formula	symmetry	system	theory	remark	barrier to splitting gaseous H2 in r2SCAN [eV]	energy of H2's fragments side by side in r2SCAN [eV]	transition-state energy for splitting H2 in r2SCAN [eV]
Ag2CdSnSe2S2	C2	(100) slab	DFT (r2SCAN)	on (100), next to Ag and S	1.528	1.39	1.53